First-principles data

At the r²SCAN+rVV10 level, HgZn3Te4 (Pmc21) shows a shear modulus G of 21 GPa and a tensile modulus of 54 GPa. At the r2SCAN meta-GGA level, AlFe₂Mn (P4/mmm, no. 123) shows a Fe-site V_zz of -3.87 ×10²¹ V/m², an EFG asymmetry (Fe) of 0.53, a Mn-site V_zz of -5.96 ×10²¹ V/m², an EFG asymmetry (Mn) of 0.00, a Mn quadrupolar coupling constant C_Q (absolute value) of 47.5 MHz and a highest ν_NQR(Mn) of 14.3 MHz.